Calculated properties

HSE gives Mo2Ru3 [I4/mmm, No. 139] (lattice parameters set to V2Ru3 values) a calculated band gap Eg of 0.00 eV. r²SCAN gives NiPt2 [Pnma] a density of 17.74 g/cm³, a signed distance to the hull of all other phases (positive above) of 23 meV per atom, a cohesive energy Ec of 5.44 eV/atom and a Fermi-level density of states of 0.89 per eV per atom.